r²SCAN gives Ba5Ru2O10 [P6_3/mmc, No. 194] a volume of the conventional unit cell of 552.2 Å³ and a number of atoms in the cell of 34.
rSCAN predicts that bismuth antimonide [Fm-3m, No. 225] has a volume of the conventional unit cell of 258.0 Å³ and a number of formula units Z of 4.
PBE gives Zr2InS3 [P-3m1, No. 164] a volume of the conventional unit cell of 132.6 Å³, a number of atoms in the cell of 6 and a volume per atom of 22.10 Å³.
PBE predicts that TiSiC2 [P63mc] has a volume of the conventional unit cell (Z = 2) of 94.53 Å³ and a volume per atom of 11.82 Å³.